{"formula": "NZP-type BaZr4P6O24", "case": "temperature: 300 K", "xc": "DFT-r2SCAN", "cutoff frequency for 90% of the phonon heat transport [cm^-1]": 298}
{"formula": "WZnN2", "sg": "P63mc", "case": "temperature: 300 K", "xc": "DFT-r2SCAN", "cutoff frequency for 50% of the phonon heat transport [cm^-1]": 130, "cutoff frequency for 90% of the phonon heat transport [cm^-1]": 207}
{"formula": "In6PtGe2O9", "sg": "Fm-3m", "case": "temperature: 300 K", "xc": "DFT-r2SCAN", "cutoff frequency for 50% of the phonon heat transport [cm^-1]": 45, "cutoff frequency for 90% of the phonon heat transport [cm^-1]": 164}
{"formula": "BeHgTe2", "sg": "Pmc21", "case": "temperature: 300 K", "xc": "r²SCAN+rVV10", "cutoff frequency for 50% of the phonon heat transport [cm^-1]": 25, "cutoff frequency for 90% of the phonon heat transport [cm^-1]": 90}